In2Ge3Sb2 (Pm) by HSE06+D3 -> cell volume 803.3 Å³, number of atoms in the cell 28
beta-FeSe (P4/nmm) by revPBE -> unit-cell volume (4 atoms) 121.6 Å³
Ca4Bi2O (I4/mmm) by PBEsol -> volume of the conventional unit cell 361.2 Å³, number of formula units Z 2
CrFe2P (I-4) by PBE -> unit-cell volume (32 atoms) 355.8 Å³
TaVPdAu (P4mm) by r2SCAN -> cell volume (Z = 1) 64.32 Å³, volume per atom 16.08 Å³
MnZnTe2 (P-4m2) by r2SCAN -> cell volume V 119.8 Å³, number of atoms in the cell 4
TlCdMgEu (F-43m) by r2SCAN -> volume of the conventional unit cell 410.9 Å³, number of atoms in the cell 16, volume per atom 25.68 Å³
Ni2CuAl5 (Pm) by PBE -> volume of the conventional unit cell (Z = 1) 109.3 Å³
BeZn3Te4 (P3m1) by PBEsol -> unit-cell volume (8 atoms) 211.5 Å³
normal spinel SnMg2O4 (Fd-3m) by r2SCAN -> conventional cell volume (56 atoms) 628.7 Å³, volume per atom 11.23 Å³
AlIrHfCa (F-43m) by BEEF-vdW -> cell volume (16 atoms) 291.2 Å³
Al5NiPtRu3 (P4mm) by r2SCAN -> cell volume V 131.7 Å³, number of atoms in the cell 10